Ca4CoCuAg2N2 [I4/mmm] by r2SCAN+rVV10 => cell volume (Z = 2) 364.7 Å³
Fe5B6 [Cmmm] by r²SCAN => cell volume (Z = 2) 173.1 Å³
Au2Se3 [Fdd2] by GGA-PBE => cell volume (40 atoms) 976.9 Å³, volume per atom 24.42 Å³
K2PbO2 [P-1] by r²SCAN => cell volume (20 atoms) 450.0 Å³, volume per atom 22.50 Å³
ZnIn2Se4 [I-4] by r2SCAN+rVV10 => cell volume (Z = 2) 375.8 Å³, volume per atom 26.84 Å³
In19P14Te7 [P31m] by r2SCAN+rVV10 => cell volume (40 atoms) 1137 Å³
Ba2IrAu [R3m] by SevenNet-l3i5 (machine-learned potential) => cell volume (hexagonal axes, Z = 3) 459.3 Å³
In2Al5As4Sb3 [R3m] by LDA => cell volume (hexagonal axes, 42 atoms) 1105 Å³